With DFT-LDA, we obtain for LiVPtZn in F-43m, cubic a shear modulus (Hill average) of 74.77 GPa, a Young's modulus (Hill average) of 195.5 GPa, an elastic constant C11 of 214.5 GPa, an elastic constant C12 of 147.0 GPa, an elastic constant C44 of 126.3 GPa and a Poisson's ratio (Hill average) of 0.308.

With MACE-MPA-0 (machine-learned potential), we obtain for TiMo<sub>2</sub>V in F-43m, cubic a shear modulus (Hill average) of 45.18 GPa, a Young's modulus (Hill average) of 125.7 GPa, an elastic constant C11 of 318.3 GPa, an elastic constant C12 of 128.2 GPa, an elastic constant C44 of 26.05 GPa and a Poisson's ratio (Hill average) of 0.391.

With PET-OMat-S (machine-learned potential), we obtain for Hf<sub>5</sub>Ga<sub>3</sub> in P4/mmm, tetragonal (remark: doubtful: it relaxed to a cell whose proportions differ from the given one's by over 8%) a shear modulus (Hill average) of 27.68 GPa, a Young's modulus (Hill average) of 76.64 GPa, an elastic constant C11 of 128.1 GPa, an elastic constant C12 of 100.0 GPa, an elastic constant C13 of 106.1 GPa and an elastic constant C33 of 116.5 GPa.

With r²SCAN, we obtain for BAl<sub>4</sub>As<sub>4</sub>Sb in Imm2, orthorhombic a shear modulus (Hill average) of 45.54 GPa, a Young's modulus (Hill average) of 114.1 GPa, a Poisson's ratio (Hill average) of 0.253, a Vickers hardness (empirical estimate) of 6.876 GPa and a longitudinal speed of sound in a polycrystal of 5.837 km/s.

Calculations on Cd<sub>2</sub>Sn<sub>3</sub>O<sub>8</sub> in C2/m, monoclinic with SevenNet-l3i5 (machine-learned potential) yield a shear modulus (Hill average) of 32.46 GPa, a Young's modulus (Hill average) of 87.87 GPa, a Poisson's ratio (Hill average) of 0.353, a longitudinal speed of sound in a polycrystal of 4.748 km/s, a transverse speed of sound in a polycrystal of 2.261 km/s and an elastic Debye temperature of 312.2 K.

With GGA-PBEsol, we obtain for K<sub>2</sub>CdH<sub>4</sub> in I4/mmm, tetragonal (in the K<sub>2</sub>MgH<sub>4</sub> lattice) a shear modulus (Hill average) of 17.65 GPa, a Young's modulus (Hill average) of 44.67 GPa, an elastic constant C11 of 59.34 GPa, an elastic constant C12 of 23.42 GPa and an elastic constant C13 of 17.84 GPa.

Calculations on In<sub>3</sub>GaAlAs<sub>5</sub> in Cm, monoclinic with PET-OMat-S+D3(BJ) (machine-learned potential) yield a shear modulus (Hill average) of 28.88 GPa, a Young's modulus (Hill average) of 74.44 GPa, a Poisson's ratio (Hill average) of 0.289, a Vickers hardness (empirical estimate) of 4.361 GPa, a longitudinal speed of sound in a polycrystal of 4.331 km/s and a transverse speed of sound in a polycrystal of 2.360 km/s.

Calculations on ScZrRuCo in P4mm, tetragonal with MACE-MPA-0 (machine-learned potential) yield a shear modulus (Hill average) of 64.79 GPa, a Young's modulus (Hill average) of 168.6 GPa, an elastic constant C11 of 272.2 GPa, an elastic constant C12 of 81.43 GPa, an elastic constant C13 of 75.78 GPa and an elastic constant C33 of 262.6 GPa.